Computed values

| Formula | Space group | Functional | Remark | Total magnetic moment [μB per formula unit] |
|---|---|---|---|---|
| Ca2InNa | Fm-3m | r2SCAN | - | 0.00 |
| Pt2Te | P63/mmc | r2SCAN | - | 0.00 |
| N3WY | R3c | r2SCAN | - | 0.00 |
| MnNi6Pt | P4/mmm | SCAN | another spin order may be lower | 8.72 |
| FeLiO6Pb2 | R3 | r2SCAN+rVV10 | another spin order may be lower | 1.26 |
| CuF4Rb | P4/mmm | r2SCAN | - | 0.00 |
| Gd2MgSn2 | P4/mbm | r2SCAN | - | 0.00 |
| Mn3Sn2 | Pnma | LDA | - | 6.07 |
| AsCoMn | Pmm2 | PBEsol | another spin order may be lower | 2.96 |
| Li2O | Pnma | r2SCAN | - | 0.00 |
| F8HfPb | Amm2 | r2SCAN+rVV10 | - | 0.00 |
| OsRu | P-6m2 | r2SCAN | - | 0.00 |
| cubic Heusler Mn3Ge | Fm-3m | r2SCAN | another spin order may be lower | 7.17 |
| CePo2 | P4/nmm | r2SCAN+rVV10 | - | 0.00 |
| CaGa2Ir2 | Fddd | r2SCAN | - | 0.00 |
| Co2NbZn | Fm-3m | r2SCAN | - | 0.00 |
| Ca2GeZn5 | P21/m | r2SCAN+rVV10 | - | 0.00 |
| AlAs2B | I-42d | HSE06 | - | 0.00 |
| HfCrCN | P3m1 | r2SCAN | not the ground state | 1.03 |
| full-Heusler AlCo2Fe | - | PBE | - | 4.99 |
| bismuth tungstate (Bi2WO6) | Fmm2 | r2SCAN+rVV10 | - | 0.00 |
| InGa2F9 | P321 | r2SCAN | - | 0.00 |
| MnS6V2 | C2/m | MS0 | doubtful | 0.72 |
| Co4GdLaLu2Si4 | Imm2 | PBEsol | another spin order may be lower | 7.27 |